DFT results

chalcopyrite MgGeSb2, (101) surface plane, top layer half a plane of Sb, then Mg, from the bulk band edges by r2SCAN+rVV10 => surface ionization energy 4.42 eV
GaSr2GeP in P21/m, no. 11, (100) surface plane by r²SCAN => surface ionization energy 3.02 eV
Hg2MgCs2S4 in Ibam, no. 72, (010) surface plane by r2SCAN+rVV10 => surface ionization energy 5.16 eV
CoBr2 in Pnma, no. 62, (101) surface plane by r2SCAN+rVV10 => surface ionization energy 6.31 eV
Cu2Sr4O7 in Cmmm, no. 65, (110) surface plane by r2SCAN+rVV10 => surface ionization energy 2.81 eV
IrSr4O6 in R-3c, no. 167, (01-12) surface plane, top layer half a plane of Sr, then O, from the bulk band edges by r²SCAN (remark: The ionisation energy lies outside the usual range, so it may be wrong) => surface ionization energy 1.08 eV
ScAsTe in Pnma, no. 62, (010) surface plane, 7.8 Å thick layer by r2SCAN+SOC => surface ionization energy 4.77 eV
Ba2SrO3 in Immm, (001) surface, ending in half a plane of SrO over O, from the bulk band edges by r²SCAN => surface ionization energy 3.48 eV
AgSc(SO4)2 in C2/m, (001) surface, ending in half a plane of Ag over O, from the bulk band edges by r²SCAN => surface ionization energy 6.15 eV
CsSbS2 in P21/c, no. 14, (110) surface plane, top layer Cs, then S, from the bulk band edges by HSE => surface ionization energy 4.67 eV
LiBrO4·H2O in C2/c, no. 15, (10-1) surface plane, top layer O, then BrO2H, from the bulk band edges by r²SCAN => surface ionization energy 8.95 eV
cubic BaSnO3 in Pm-3m, (210) surface, ending in half a plane of BaO over SnO2, from the bulk band edges by r²SCAN => surface ionization energy 5.18 eV [experiment: BaSnO3 (Pm-3m): surface ionisation energy 7.01 eV]